First-principles data

| Compound | Space group | Functional | HSE06 migration barrier of interstitial Cu along the lowest-energy path [eV] |
|---|---|---|---|
| MgGa2GeN4 | I-42m | HSE06 (on a learned potential's structures, which DFT didn't relax again where its forces were small, with any size correction from that potential's own relaxations, and in HSE06's lattice) | 1.058 |